DFT results

## CeYAsO2 (I4mm), Ce 3d core-level photoemission, reference: α-cerium, in space group 225
r²SCAN results
XPS binding energy shift: 1.17 eV
initial-state term of the binding energy shift ΔEB: 1.00 eV
final-state contribution to the CLS: 0.16 eV